Computed values

* La3 Pt4 Zn4 (Immm): DFT-r2SCAN density of states at the Fermi level 0.49 per eV per atom
* Ca2 Pt1 Zn5 (Cmcm): DFT-r2SCAN density of states at the Fermi level 0.43 per eV per atom